First-principles data

Crystal & Symmetry & System & Theory & Remark & Result & expt. \\
\hline
Sr$_{2}$Au$_{2}$Ga & C2/m & - & r²SCAN & - & mean Bader atomic volume of strontium 20.7 Å³; mean Bader atomic volume of gold 34.8 Å³; mean Bader atomic volume of gallium 20.9 Å³ & - \\
FeCo$_{5}$ & C2/m & - & r²SCAN & - & C$_{11}$ 354 GPa; C$_{12}$ 142 GPa; C$_{13}$ 115 GPa; C$_{22}$ 350 GPa; C$_{23}$ 114 GPa; C$_{33}$ 396 GPa & - \\
Ca$_{6}$MgAl$_{2}$ & Immm & - & r²SCAN & - & elastic shear modulus 13.7 GPa; elastic modulus (E) 34.9 GPa; Poisson ratio (ν) 0.27; ρ$_{calc}$ 1.74 g/cc; B 25.8 GPa; A^U 0.46 & - \\
InAlP$_{2}$ & I$\bar{4}$2d & P$_{i}$ defect & r²SCAN with HSE06 band edges & further charges may be stable & zero-phonon transition energy for electron capture by the q = +1 defect 1.22 eV; E$_{rel}$ (e⁻ capture at q = +1) 0.80 eV; average vibrational quantum for electron capture by a centre of charge +1 17 meV; S (Huang–Rhys, lower bound) for e⁻ capture at q = +1 45.9; classical electron capture barrier for charge state +1 0.06 eV & - \\
P42/mnm TaO2(100) on P63/mmc Pm(0001) & - & - & r²SCAN+rVV10 & - & work of separation W$_{sep}$ 2.36 J/m^2; minimum distance across the interface d$_{min}$ 2.27 Å; interfacial contact potential 1.09 eV & - \\
Zn$_{3}$WN$_{4}$ & I$\bar{4}$2m & electron transport & HSE06 + spin-orbit coupling & - & Seebeck coefficient S at T = 900 K and doping concentration 1e+18 cm⁻³ -684 μV K⁻¹; Seebeck coefficient S at T = 900 K and doping concentration 1e+19 cm⁻³ -486 μV K⁻¹; Seebeck coefficient S at T = 900 K and doping concentration 1e+20 cm⁻³ -292 μV K⁻¹; Seebeck coefficient S at T = 900 K and doping concentration 1e+21 cm⁻³ -123 μV K⁻¹ & - \\
Mo$_{7}$SeF$_{48}$ & Im$\bar{3}$m & (1 1 1) face & r²SCAN+rVV10 & - & surface energy σ 0.01 J/m^2 & - \\
B3 AlAs & - & Si$_{Al}$-V$_{Al}$ complex & r²SCAN & Si_Al–v_Al can rearrange into a lower defect & E(d = 5.68 Å) − E(nearest pair) for q = -2 (lowest found) 0.32 eV & - \\
CaHfN$_{2}$ & R$\bar{3}$m & (10$\bar{1}$0) face, d$_{slab}$ = 9.4 Å & r²SCAN & - & surface energy σ 3.28 J/m^2 & - \\
Ag$_{2}$SnGeS$_{4}$ & Ama2 & - & r²SCAN shifted to the HSE06 gap & - & index of refraction for a-polarized light (589 nm) 3.18; b-axis refractive index at 589 nm 2.97; real part of the refractive index for E ∥ c at 589 nm 2.96 & - \\
Mn(NH$_{3}$)$_{2}$Cl$_{2}$ & C2/m & - & r²SCAN+U+rVV10 & - & formation energy -0.80 eV per atom & Mn(NH3)2Cl2 (Cmmm): formation enthalpy -175.9 kcal/mol (298 K) \\
PtSSe & P-3m1 & sheet, 4 layers & r²SCAN+D3(BJ) & - & energy of cleavage 0.43 J/m^2 & - \\
In2AlVO6 & R3 & - & r²SCAN+U shifted to the HSE06 gap & - & computed blueshift of the absorption onset from the bandgap 0.48 eV; photon energy at which the direct absorption coefficient reaches 10 μm⁻¹ 4.93 eV; optical absorption coefficient for vertical transitions at a wavelength of 589 nm 0.00 per μm; theoretical maximum power conversion efficiency of a 0.5 μm thick solar cell from direct absorption 3.1 % & - \\
LaSb$_{3}$Se$_{6}$ & P2$_{1}$/m & - & r²SCAN+rVV10 & - & K$_{0}$ 31 GPa & - \\
Ti3Cu2In2 & Cmmm & - & r²SCAN & - & titanium 3d density of states at the Fermi energy per eV per titanium atom 0.74; copper 3d density of states at the Fermi energy per eV per copper atom 0.086; indium 5s density of states at the Fermi energy per eV per indium atom 0.016; indium 5p density of states at the Fermi energy per eV per indium atom 0.14 & - \\
MgCdSc$_{4}$O$_{2}$ & R$\bar{3}$m & 1/1 superlattice & r²SCAN & - & ρ$_{calc}$ 4.277 g/cc; nearest-neighbor distance averaged over all atoms 2.451 Å; a-axis lattice constant 3.233 Å; lattice constant c 44.87 Å; average bond length from Mg to its 12 closest atoms 3.216 Å; average bond length from Cd to its 12 closest atoms 3.158 Å & - \\